Simulation summary

We ran DFT-PBE on antiperovskite Ti<sub>3</sub>AlN and found that its unit cell volume (Z = 1) is 70.34 Å³. We ran DFT-r2SCAN on BaCaPd4Sb4 (I4/mmm) and found that its volume of the unit cell is 489.6 Å³, its number of formula units Z is 2 and its volume per atom is 24.48 Å³.